Rb3CuMn2Br9 (P-3m1); r2SCAN+U+rVV10; resistivity × MFP, worst axis: 165 ×10⁻¹⁶ Ω m²; transport spin polarisation: 100 %
Nb5B2As (I4/mcm); r2SCAN; resistivity × MFP, worst axis: 25.5 ×10⁻¹⁶ Ω m²
PtNi2Na3O6 (C2/m); r2SCAN+U; resistivity × MFP, worst axis: 56.0 ×10⁻¹⁶ Ω m²; transport spin polarisation: 100 %
MnWB (C2/m); r2SCAN; resistivity × MFP, worst axis: 32.7 ×10⁻¹⁶ Ω m²
CoGaAl2 (Cmcm); r2SCAN; resistivity × MFP, worst axis: 35.3 ×10⁻¹⁶ Ω m²
Ga4RuSr (Pmma); r2SCAN; resistivity × MFP, worst axis: 42.5 ×10⁻¹⁶ Ω m²
La4SbAs2Se (P2/m); r2SCAN+rVV10; resistivity × MFP, worst axis: 32.0 ×10⁻¹⁶ Ω m²
GaPt8Pd2 (C2/m); r2SCAN; resistivity × MFP, worst axis: 14.1 ×10⁻¹⁶ Ω m²
Sn2Ni (Cmce); r2SCAN; resistivity × MFP, worst axis: 21.4 ×10⁻¹⁶ Ω m²
In2Ir2B (Immm); r2SCAN; resistivity × MFP, worst axis: 23.4 ×10⁻¹⁶ Ω m²
Zn3CuIr (C2/m); r2SCAN; resistivity × MFP, worst axis: 22.8 ×10⁻¹⁶ Ω m²
Pd8Sr2P (Amm2); r2SCAN; resistivity × MFP, worst axis: 50.0 ×10⁻¹⁶ Ω m²